F₅N₂Sr₄ (Immm) / r2SCAN / mean Bader basin volume (Sr): 17.4 Å³ / mean Bader basin volume (N): 14.5 Å³ / mean Bader basin volume (F): 17.7 Å³
AgBaGa₂Sn (Imm2) / r2SCAN / mean Bader basin volume (Ba): 27.2 Å³ / mean Bader basin volume (Ag): 24.5 Å³ / mean Bader basin volume (Ga): 22.5 Å³ / mean Bader basin volume (Sn): 27.7 Å³
Br₂Yb (Pbca) / r²SCAN+rVV10 / mean Bader basin volume (Yb): 17.2 Å³ / mean Bader basin volume (Br): 34.3 Å³
TiVMoZn (P4mm) / r2SCAN / mean Bader basin volume (Ti): 10.8 Å³ / mean Bader basin volume (V): 11.8 Å³ / mean Bader basin volume (Mo): 19.5 Å³ / mean Bader basin volume (Zn): 17.2 Å³
Ba₄O₁₂SrTa₃ (Im3̄m) / r2SCAN / mean Bader basin volume (Ba): 22.9 Å³ / mean Bader basin volume (Sr): 13.8 Å³ / mean Bader basin volume (Ta): 9.6 Å³ / mean Bader basin volume (O): 13.7 Å³
FHNa₂O (P2₁/m) / r²SCAN+rVV10 / mean Bader basin volume (Na): 8.1 Å³ / mean Bader basin volume (O): 17.8 Å³ / mean Bader basin volume (H): 2.8 Å³ / mean Bader basin volume (F): 17.4 Å³
HfZn₄Zr₅ (P4/mmm) / r2SCAN / mean Bader basin volume (Hf): 22.8 Å³ / mean Bader basin volume (Zr): 18.1 Å³ / mean Bader basin volume (Zn): 20.1 Å³
F₆NiPuTl (P3̄1c) / r²SCAN+U / mean Bader basin volume (Tl): 32.2 Å³ / mean Bader basin volume (Ni): 8.9 Å³ / mean Bader basin volume (Pu): 20.0 Å³ / mean Bader basin volume (F): 16.8 Å³
CaGe₂IrRh (I4̄m2) / r2SCAN / mean Bader basin volume (Ca): 13.3 Å³ / mean Bader basin volume (Rh): 19.1 Å³ / mean Bader basin volume (Ir): 22.3 Å³ / mean Bader basin volume (Ge): 17.4 Å³
C₆H₉F₆NdO₉ (P1̄) / r²SCAN+rVV10 / mean Bader basin volume (Nd): 15.7 Å³ / mean Bader basin volume (H): 3.0 Å³ / mean Bader basin volume (C): 5.1 Å³ / mean Bader basin volume (O): 16.0 Å³ / mean Bader basin volume (F): 14.9 Å³
La4Ag3Au2 (P-3m1) / r2SCAN / mean Bader basin volume (La): 23.6 Å³ / mean Bader basin volume (Ag): 25.9 Å³ / mean Bader basin volume (Au): 30.3 Å³
IrTi₂ (I4/mmm) / r2SCAN / mean Bader basin volume (Ti): 11.3 Å³ / mean Bader basin volume (Ir): 22.4 Å³